Within Boltzmann equation in r2SCAN+rVV10, ZnErAsO in No. 129 is found to have a r2SCAN BTE coherent share of κ_lat at 300 K of 2.35 %, an anisotropy factor κ_lat(max)/κ_lat(min) at T = 300 K from the BTE with the r2SCAN meta-GGA of 2.52, a smallest eigenvalue of the κ_L tensor at 300 K (r2SCAN-BTE) of 3.02 W m⁻¹ K⁻¹, a mean relative spectral width of the phonon modes at 300 K from Boltzmann transport theory at the r²SCAN level of 2.26 % and a mean phonon thermal conductivity κ_ph at 300 K calculated using r2SCAN with van der Waals corrections of 6.1 W m⁻¹ K⁻¹.
Within Boltzmann equation in r2SCAN, ilmenite-type sodium niobate is found to have a r2SCAN BTE coherent share of κ_lat at 300 K of 7.38 %, an anisotropy factor κ_lat(max)/κ_lat(min) at T = 300 K from the BTE with the r2SCAN meta-GGA of 2.14, a smallest eigenvalue of the κ_L tensor at 300 K (r2SCAN-BTE) of 2.85 W m⁻¹ K⁻¹, a mean relative spectral width of the phonon modes at 300 K from Boltzmann transport theory at the r²SCAN level of 2.59 % and a directionally averaged lattice contribution to the thermal conductivity at 300 K (DFT, r2SCAN) of 5.01 W m⁻¹ K⁻¹.
Within Boltzmann equation in r2SCAN+rVV10, Sn2SeS in No. 26 is found to have a r2SCAN BTE coherent share of κ_lat at 300 K of 5.00 %, an anisotropy factor κ_lat(max)/κ_lat(min) at T = 300 K from the BTE with the r2SCAN meta-GGA of 2.71, a smallest eigenvalue of the κ_L tensor at 300 K (r2SCAN-BTE) of 1.15 W m⁻¹ K⁻¹, a mean relative spectral width of the phonon modes at 300 K from Boltzmann transport theory at the r²SCAN level of 2.10 % and an average κ_L at 300 K (BTE, r2SCAN) of 1.86 W m⁻¹ K⁻¹.
Li2HgSnTe4 in I-42m was studied in Boltzmann equation in r2SCAN, where its r2SCAN BTE coherent share of κ_lat at 300 K equals 3.27 %, its anisotropy factor κ_lat(max)/κ_lat(min) at T = 300 K from the BTE with the r2SCAN meta-GGA equals 1.64, its smallest eigenvalue of the κ_L tensor at 300 K (r2SCAN-BTE) equals 1.14 W m⁻¹ K⁻¹, its mean relative spectral width of the phonon modes at 300 K from Boltzmann transport theory at the r²SCAN level equals 3.09 % and its average κ_L at 300 K (BTE, r2SCAN) equals 1.63 W m⁻¹ K⁻¹.
Within Boltzmann equation in r2SCAN, Ga12HgCs4Sb6P4 in No. 121 is found to have a r2SCAN BTE coherent share of κ_lat at 300 K of 8.45 %, an anisotropy factor κ_lat(max)/κ_lat(min) at T = 300 K from the BTE with the r2SCAN meta-GGA of 1.01, a smallest eigenvalue of the κ_L tensor at 300 K (r2SCAN-BTE) of 1.73 W m⁻¹ K⁻¹, a mean relative spectral width of the phonon modes at 300 K from Boltzmann transport theory at the r²SCAN level of 1.46 % and an average κ_L at 300 K (BTE, r2SCAN) of 1.74 W m⁻¹ K⁻¹.
La2(CN2)3 in C2/m was studied in Boltzmann equation in r2SCAN, where its r2SCAN BTE coherent share of κ_lat at 300 K equals 4.60 %, its ratio of the largest to the smallest principal lattice thermal conductivity at 300 K calculated with r2SCAN equals 2.24, its κ_lat along the lowest-conductivity axis (T = 300 K, r²SCAN) equals 3.42 W m⁻¹ K⁻¹, its mean phonon Γ/ω (r2SCAN, 300 K) equals 3.0 % and its average κ_L at 300 K (BTE, r2SCAN) equals 5.15 W m⁻¹ K⁻¹.
Sn2Be2As3P in No. 5 was studied in Boltzmann equation in r2SCAN, where its r2SCAN BTE coherent share of κ_lat at 300 K equals 0.12 %, its anisotropy factor κ_lat(max)/κ_lat(min) at T = 300 K from the BTE with the r2SCAN meta-GGA equals 1.06, its smallest eigenvalue of the κ_L tensor at 300 K (r2SCAN-BTE) equals 23.48 W m⁻¹ K⁻¹, its mean relative spectral width of the phonon modes at 300 K from Boltzmann transport theory at the r²SCAN level equals 0.40 % and its average κ_L at 300 K (BTE, r2SCAN) equals 24.38 W m⁻¹ K⁻¹.
MoTiN2 in No. 59 was studied in Boltzmann equation in r2SCAN, where its r2SCAN BTE coherent share of κ_lat at 300 K equals 0.27 % and its mean relative spectral width of the phonon modes at 300 K from Boltzmann transport theory at the r²SCAN level equals 0.35 %.